Calculated properties

- Sn segregated on the Si site at the C49-TiSi₂(010)/Si(001) contact interface, 1.69×10¹⁴/cm²: r2SCAN (remark: an idealized interface; this method failed its lab check) electron barrier 0.50 eV, hole barrier 0.28 eV
- boron phosphide (001) contacted by rhodium: r2SCAN with HSE06 band edges (remark: this method failed a lab check: a barrier's change between two contacts on one III–V crystal; this method failed a lab check: a barrier's change between two nitrides or other such compounds on Si or Ge) electron barrier 1.36 eV, hole barrier 0.59 eV